DFT results

Co(0001) bonded to CaMoO4(001) by r²SCAN+rVV10 with HSE06 band edges -> electron Schottky barrier 0.703 eV
MgZn5 in P6/mmm by DFT-r2SCAN -> Mg-site V_zz 0.76 ×10²¹ V/m², electric field gradient asymmetry η at the magnesium nucleus 0.00, Mg quadrupolar coupling magnitude 3.65 MHz, Mg NQR frequency ν_NQR (highest line) 1.09 MHz
Zr2V3Fe in R-3m by DFT-r2SCAN -> logarithmic volume derivative of the magnetic moment 5.42, inverse volume compressibility 116 GPa
InGeSbO6 in P42nm by DFT-r2SCAN -> largest electro-optic tensor element r_ij 0.22 pm/V, maximum electro-optic figure of merit n³r 2.04 pm/V, maximum electro-optic figure of merit n³r/ε (ε along the field) 0.20 pm/V
SnNi4As3 in P-6m2 by DFT-r2SCAN -> density 8.12 g cm⁻³, ΔE vs. competing phases 31 meV/atom, cohesive energy per atom 4.07 eV atom⁻¹, total DOS at the Fermi energy 0.44 per eV per atom
amorphous O0.6667Ge0.3333, Cu at an interstitial site by DFT-HSE06 (remark: this method missed its lab check; a learned potential made the glass) -> standard deviation over sites of the vertical charge transition level above the VBM, charge +2 to +1 0.51 eV, standard deviation over sites of the vertical charge transition level above the VBM, charge 0 to -1 0.29 eV, standard deviation over sites of the vertical charge transition level above the VBM, charge -1 to 0 0.34 eV
Sc4CAs in C2/c by DFT-r2SCAN -> average QTAIM atomic volume of Sc 15.4 Å3, average QTAIM atomic volume of C 20.1 Å3, average QTAIM atomic volume of As 34.3 Å3
Ga4BP5 in I-4m2 by DFT-r2SCAN -> atomic volume 18.4 Å^3/atom
amorphous In0.67Sn0.28Zn0.05O1.615 by DFT-r2SCAN (remark: a learned potential made the glass) -> ε_s 16.657
Mg2V2O7(001) covered by SrAg5(10-10) by r²SCAN+rVV10 (remark: this method failed a lab check: work of separation) -> separation work 1.03 J m⁻²
ordered NiSb0.5As0.5 in Pbcm by DFT-r2SCAN -> hyperbolic bandwidth 0.00 eV, average interband ε₂ between 800 and 2500 nm 35
YOCl in R-3m by r²SCAN+rVV10 -> r.m.s. amplitude of thermal vibration of Y along the c-axis at T = 298 K 0.092 Å, r.m.s. amplitude of thermal vibration of Y transverse to the c-axis at T = 298 K 0.072 Å, r.m.s. amplitude of thermal vibration of O along the c-axis at T = 298 K 0.098 Å, r.m.s. amplitude of thermal vibration of O transverse to the c-axis at T = 298 K 0.081 Å, r.m.s. amplitude of thermal vibration of Cl along the c-axis at T = 298 K 0.098 Å, r.m.s. amplitude of thermal vibration of Cl transverse to the c-axis at T = 298 K 0.103 Å
GaY2C in R-3m by DFT-PBEsol -> Debye temperature derived from elastic moduli 315.5 K
CsTl2PBr6 in R3m by r²SCAN+rVV10 -> E_f -0.88 eV atom⁻¹
AlHg2CuS4 in I-4 by DFT-r2SCAN (remark: doubtful) -> c-axis lattice thermal conductivity at room temperature 0.925 W/m-K
W substituting for Ti at the C54-TiSi2(311)/Si(111) interface, 0.43 × 10¹⁴ atoms per square centimeter by DFT-r2SCAN (remark: a nearly equal site gives another shift; an idealized interface; this method failed its lab check) -> change in n-type Schottky barrier height (doped − undoped) -0.01 eV